{"formula": "orthorhombic MgSe₂", "sg": "Pnnm, #58", "xc": "r2SCAN meta-GGA", "conventional cell volume [Å³]": 139.3, "number of formula units Z": 2}
{"formula": "orthorhombic Ag₂GeS₂Te", "sg": "Cmc2₁, #36", "xc": "HSE06 hybrid DFT", "volume of the conventional unit cell [Å³]": 611.4, "number of atoms in the cell": 24}
{"formula": "rhombohedral Hf₂S₃", "sg": "R-3m, #166", "xc": "rVV10", "unit cell volume (hexagonal axes) [Å³]": 310.3, "number of atoms in the cell": 15}
{"formula": "cubic CaZnAl₄", "sg": "F-43m, #216", "xc": "PET-OMAD-S (machine-learned potential)", "unit cell volume (Z = 4) [Å³]": 461.3}
{"formula": "monoclinic Co₂Cu", "sg": "C2/m, #12", "xc": "DFT (PBE)", "cell volume [Å³]": 134.9, "number of atoms in the cell": 12}
{"formula": "hexagonal ScZrN₂", "sg": "P6₃/mmc, #194", "xc": "DFT (PBEsol)", "unit cell volume (Z = 4) [Å³]": 183.2}
{"formula": "cubic U₃WN₈", "sg": "Pm-3m, #221", "xc": "DFT (PBEsol)", "unit-cell volume [Å³]": 135.6, "number of atoms in the cell": 12}
{"formula": "trigonal Fe₃Te", "sg": "P-3m1, #164", "xc": "r2SCAN meta-GGA", "unit cell volume [Å³]": 140.2, "number of atoms in the cell": 8}